Calculated properties

With HSE06 + SOC, we obtain for mobile holes (h⁺) in monoclinic PaOBr3 (C2/m) a Seebeck coefficient (1e+18 cm⁻³ doping, 900 K) of 756 uV/K, a Seebeck coefficient (1e+19 cm⁻³ doping, 900 K) of 558 uV/K, a Seebeck coefficient (1e+20 cm⁻³ doping, 900 K) of 360 uV/K and a Seebeck coefficient (1e+21 cm⁻³ doping, 900 K) of 171 uV/K.
Calculations on electrons in Ba5ZrN4F2 (Amm2) with r2SCAN + SOC yield a Seebeck coefficient (1e+18 cm⁻³ doping, 900 K) of -590 uV/K, a Seebeck coefficient (1e+19 cm⁻³ doping, 900 K) of -395 uV/K, a Seebeck coefficient (1e+20 cm⁻³ doping, 900 K) of -207 uV/K and a Seebeck coefficient (1e+21 cm⁻³ doping, 900 K) of -65 uV/K.
Calculations on mobile holes (h⁺) in hexagonal GaS with r2SCAN + SOC yield a Seebeck coefficient (1e+18 cm⁻³ doping, 900 K) of 623 uV/K, a Seebeck coefficient (1e+19 cm⁻³ doping, 900 K) of 425 uV/K and a Seebeck coefficient (1e+20 cm⁻³ doping, 900 K) of 229 uV/K.
Calculations on mobile holes (h⁺) in orthorhombic SiS2 (Ibam) with HSE06 + SOC yield a Seebeck coefficient (1e+18 cm⁻³ doping, 900 K) of 750 uV/K, a Seebeck coefficient (1e+19 cm⁻³ doping, 900 K) of 552 uV/K, a Seebeck coefficient (1e+20 cm⁻³ doping, 900 K) of 354 uV/K and a Seebeck coefficient (1e+21 cm⁻³ doping, 900 K) of 159 uV/K.
With HSE06 + SOC, we obtain for electrons in BeCdSi2As4 (I-4) a Seebeck coefficient (1e+18 cm⁻³ doping, 900 K) of -690 uV/K, a Seebeck coefficient (1e+19 cm⁻³ doping, 900 K) of -492 uV/K, a Seebeck coefficient (1e+20 cm⁻³ doping, 900 K) of -299 uV/K and a Seebeck coefficient (1e+21 cm⁻³ doping, 900 K) of -136 uV/K.
With HSE06 + SOC, we obtain for holes in Cd4Te3Se (Pmm2) a Seebeck coefficient (1e+18 cm⁻³ doping, 900 K) of 622 uV/K, a Seebeck coefficient (1e+19 cm⁻³ doping, 900 K) of 426 uV/K, a Seebeck coefficient (1e+20 cm⁻³ doping, 900 K) of 237 uV/K and a Seebeck coefficient (1e+21 cm⁻³ doping, 900 K) of 82 uV/K.
With r2SCAN + SOC, we obtain for n-type conduction in cubic Pr-Bi compound PrBi (Fm-3m) (remark: The undoped crystal's own electrons and holes change the coefficient by 10 μV/K or more up to 10²¹ per cm³ at 300 K, up to 10²¹ at 600 K and up to 10²¹ at 900 K, and the second set's often at heavier doping and lower temperature too. Those values hang on the overlap, and on giving electrons and holes the same relaxation time. r2SCAN can close a real gap. In the DFT code and without spin-orbit coupling, HSE06 gives these bands no gap) a Seebeck coefficient (1e+18 cm⁻³ doping, 900 K) of -27 uV/K, a Seebeck coefficient (1e+19 cm⁻³ doping, 900 K) of -27 uV/K, a Seebeck coefficient (1e+20 cm⁻³ doping, 900 K) of -29 uV/K and a Seebeck coefficient (1e+21 cm⁻³ doping, 900 K) of -36 uV/K.
With HSE06 + SOC, we obtain for n-type conduction in rhombohedral Ta-Ru-Sn compound Ta2Ru3Sn2 (R3m) a Seebeck coefficient (1e+18 cm⁻³ doping, 900 K) of -409 uV/K, a Seebeck coefficient (1e+19 cm⁻³ doping, 900 K) of -414 uV/K, a Seebeck coefficient (1e+20 cm⁻³ doping, 900 K) of -229 uV/K and a Seebeck coefficient (1e+21 cm⁻³ doping, 900 K) of -90 uV/K.